With r2SCAN+rVV10, we obtain for W2SeS3 [R3m] a formation enthalpy of -0.84 eV atom⁻¹.